Simulation summary

Compound, Space group, Case, Functional, Remark, Result
K2NaAlO3, Cmme, at 600 K, r2SCAN, -, a-axis lattice thermal conductivity 2.9 W/m·K; κ_lat (b axis) 1.6 W/m·K; c-axis lattice thermal conductivity 1.6 W/m·K
ordered TaTe1.5Se0.5, P-6m2, -, HSE06, -, size of the largest magnetic moment inside any tantalum atomic sphere 0.53 μB
Cu2GaBSe4, I-4, -, r2SCAN, -, Fröhlich coupling constant α for electrons 0.152; E_b (electron polaron) 4.9 meV; electron-polaron mass m_pol 0.14 m_e; hole polaron coupling constant (Froehlich alpha) 0.356; polaron binding energy E_p (holes) 12 meV; mean energy of the longitudinal polar phonons 33 meV
Ag2CoCl4, I-42m, -, r²SCAN+U+rVV10, -, n(Ag 4d) per atom summed over filled states 9.9; occupied Ag 4d band center relative to the valence band maximum -1.83 eV; n(Co 3d) per atom summed over filled states 7.2; occupied Co 3d band center relative to the valence band maximum -3.80 eV; n(Cl 3p) per atom summed over filled states 5.6; occupied Cl 3p band center relative to the valence band maximum -3.00 eV
Mg(BF4)2, C2/m, holes, HSE06+SOC, "The holes are so heavy that they may hop rather than move in bands, which the calculation assumes", Seebeck coefficient S at T = 600 K and doping concentration 1e+18 cm⁻³ 863 uV/K; Seebeck coefficient S at T = 600 K and doping concentration 1e+19 cm⁻³ 665 uV/K; Seebeck coefficient S at T = 600 K and doping concentration 1e+20 cm⁻³ 467 uV/K; Seebeck coefficient S at T = 600 K and doping concentration 1e+21 cm⁻³ 270 uV/K
ordered Ga0.75Al0.25Sb, P-43m, -, r²SCAN+rVV10, -, Ga root mean square displacement (1D RMSD) at 0 K 0.045 angstrom; Al root mean square displacement (1D RMSD) at 0 K 0.054 angstrom; Sb root mean square displacement (1D RMSD) at 0 K 0.039 angstrom
BiCuF5, C2/c, -, r²SCAN+U, -, energy above hull (E_hull) 55 meV/atom; volumetric mass density 5.65 g cm⁻³; formation energy E_f calculated with spin–orbit coupling (SOC) -2.165 eV/atom
SrSnN2, I-42d, on the lattice of CaSnN2, SOGGA, without LO-TO splitting, highest phonon wavenumber at q = 0 (without LO–TO splitting) 733 1/cm
CaPtZnGa2, Imm2, -, r2SCAN, -, nearest-neighbour bond length d(Pt–Ga) 2.45 angstrom; nearest-neighbour bond length d(Pt–Zn) 2.56 angstrom; nearest-neighbour bond length d(Ca–Pt) 3.20 angstrom
TiPt4Al3, I4/mmm, -, PBEsol, -, lowest ω_opt(Γ) (< 0 if imaginary) 16.93 1/cm
(111)-oriented ScNi4Sn surface, F-43m, "terminated by half a layer of Sn over Ni and, on the other side, terminated by half a layer of Sn over 3 Ni", r2SCAN, -, average surface formation energy 1.79 J/m^2; average isotropic surface stress (positive = tensile) 1.7 N/m
(11-20)-oriented Ti3O surface, P6222, -, r2SCAN, -, workfunction 4.23 eV